Within r2SCAN, Hf2Zr2Ni2In5 intermetallic [P2/m] is found to have an electrons per atom (filled shells, Hf 5d) of 3.1, a band centre from the Fermi level (filled shells, Hf 5d) of -2.58 eV, an electrons per atom (filled shells, Zr 4d) of 3.2, a band centre from the Fermi level (filled shells, Zr 4d) of -2.07 eV, an electrons per atom (filled shells, Ni 3d) of 8.8 and a band centre from the Fermi level (filled shells, Ni 3d) of -2.66 eV.

CaMoO12P3Ti [R3c] was studied in r2SCAN+U, where its electrons per atom (filled shells, Ti 3d) equals 1.9, its band centre from the valence band top (filled shells, Ti 3d) equals -5.57 eV, its electrons per atom (filled shells, Mo 4d) equals 4.0, its band centre from the valence band top (filled shells, Mo 4d) equals -2.81 eV, its electrons per atom (filled shells, P 3p) equals 1.0 and its band centre from the valence band top (filled shells, P 3p) equals -6.86 eV.

Within r2SCAN, Ba8Au2Ga intermetallic [Cm] is found to have an electrons per atom (filled shells, Ga 4p) of 3.4 and a band centre from the Fermi level (filled shells, Ga 4p) of -0.82 eV.

Within r2SCAN, Sc6IrSn2 [P-62m] is found to have an electrons per atom (filled shells, Sn 5p) of 3.4 and a band centre from the Fermi level (filled shells, Sn 5p) of -2.35 eV.

the cesium calcium cerium selenide Cs2CaCe2Se6 [C2/m] was studied in r2SCAN+rVV10, where its electrons per atom (filled shells, Cs 5p) equals 6.0, its band centre from the valence band top (filled shells, Cs 5p) equals -7.70 eV, its electrons per atom (filled shells, Ce 5d) equals 2.1, its electrons per atom (filled shells, Ce 4f) equals 1.0, its band centre from the valence band top (filled shells, Ce 4f) equals -0.38 eV and its electrons per atom (filled shells, Se 4p) equals 4.7.

La2Mo2O9 (LAMOX) [P1] was studied in r2SCAN, where its electrons per atom (filled shells, La 5d) equals 1.0, its band centre from the valence band top (filled shells, La 5d) equals -2.88 eV, its electrons per atom (filled shells, La 4f) equals 0.2, its band centre from the valence band top (filled shells, La 4f) equals -1.78 eV, its electrons per atom (filled shells, Mo 4d) equals 3.4 and its band centre from the valence band top (filled shells, Mo 4d) equals -4.16 eV.

K6NiCl8 [Fm-3m] was studied in r2SCAN+U+rVV10, where its electrons per atom (filled shells, K 3p) equals 6.0, its band centre from the valence band top (filled shells, K 3p) equals -11.28 eV, its electrons per atom (filled shells, Ni 3d) equals 8.2, its band centre from the valence band top (filled shells, Ni 3d) equals -2.62 eV, its electrons per atom (filled shells, Cl 3p) equals 5.8 and its band centre from the valence band top (filled shells, Cl 3p) equals -1.00 eV.

Within r2SCAN, Cr2Rh6Pt intermetallic [C2/m] is found to have an electrons per atom (filled shells, Cr 3d) of 4.9, a band centre from the Fermi level (filled shells, Cr 3d) of -2.09 eV, an electrons per atom (filled shells, Rh 4d) of 8.2, a band centre from the Fermi level (filled shells, Rh 4d) of -2.97 eV, an electrons per atom (filled shells, Pt 5d) of 8.8 and a band centre from the Fermi level (filled shells, Pt 5d) of -4.06 eV.

AsSc2Se [R-3m] was studied in r2SCAN, where its electrons per atom (filled shells, Se 4p) equals 4.8 and its band centre from the Fermi level (filled shells, Se 4p) equals -4.88 eV.

W2Ga2Al7 intermetallic [C2/m] was studied in r2SCAN, where its electrons per atom (filled shells, Al 3p) equals 2.0 and its band centre from the Fermi level (filled shells, Al 3p) equals -4.41 eV.

Within r2SCAN, As2Ni9Sb [P4/mmm] is found to have an electrons per atom (filled shells, Ni 3d) of 8.9, a band centre from the Fermi level (filled shells, Ni 3d) of -2.15 eV, an electrons per atom (filled shells, Sb 5s) of 1.6, a band centre from the Fermi level (filled shells, Sb 5s) of -11.14 eV, an electrons per atom (filled shells, Sb 5p) of 3.5 and a band centre from the Fermi level (filled shells, Sb 5p) of -5.54 eV.

the thallium protactinium uranium telluride Tl3PaU2Te6 [C2/m] was studied in r2SCAN+rVV10, where its electrons per atom (filled shells, U 6d) equals 2.3, its electrons per atom (filled shells, U 5f) equals 3.1, its band centre from the Fermi level (filled shells, U 5f) equals -0.96 eV, its electrons per atom (filled shells, Te 5s) equals 1.6, its band centre from the Fermi level (filled shells, Te 5s) equals -11.73 eV and its electrons per atom (filled shells, Te 5p) equals 4.3.

Within r2SCAN, the copper tin antimonide Cu4SnSb [F-43m] is found to have an electrons per atom (filled shells, Cu 3d) of 9.8, a band centre from the Fermi level (filled shells, Cu 3d) of -3.22 eV, an electrons per atom (filled shells, Sn 5s) of 1.7, a band centre from the Fermi level (filled shells, Sn 5s) of -6.97 eV, an electrons per atom (filled shells, Sn 5p) of 2.8 and a band centre from the Fermi level (filled shells, Sn 5p) of -4.34 eV.

Within r2SCAN, VPd4Pt4 [I4/mmm] is found to have an electrons per atom (filled shells, V 3d) of 3.7, a band centre from the Fermi level (filled shells, V 3d) of -2.69 eV, an electrons per atom (filled shells, Pd 4d) of 9.2, a band centre from the Fermi level (filled shells, Pd 4d) of -3.00 eV, an electrons per atom (filled shells, Pt 5d) of 8.9 and a band centre from the Fermi level (filled shells, Pt 5d) of -3.50 eV.

Sr2NiAu [Amm2] was studied in r2SCAN, where its electrons per atom (filled shells, Ni 3d) equals 9.2, its band centre from the Fermi level (filled shells, Ni 3d) equals -1.04 eV, its electrons per atom (filled shells, Au 5d) equals 9.8 and its band centre from the Fermi level (filled shells, Au 5d) equals -4.86 eV.

Within r2SCAN+rVV10, Ba2Rh2Ga [R-3m] is found to have an electrons per atom (filled shells, Ba 5p) of 5.9, a band centre from the Fermi level (filled shells, Ba 5p) of -14.00 eV, an electrons per atom (filled shells, Rh 4d) of 8.6, a band centre from the Fermi level (filled shells, Rh 4d) of -2.11 eV, an electrons per atom (filled shells, Ga 4s) of 1.3 and a band centre from the Fermi level (filled shells, Ga 4s) of -6.73 eV.